Q: What does PET-MAD-S 1.6+D3(BJ) (machine-learned potential) give for a two-dimensional structure of WTeSe (C2/m, monoclinic) (1 layer)?
A: The cleavage energy is 0.4 J/m².

Q: What does PBE+D3(BJ) give for a two-dimensional structure of ScVAs2Br2 (Pm, monoclinic) (2 layers)?
A: The cleavage energy is 0.4 J/m².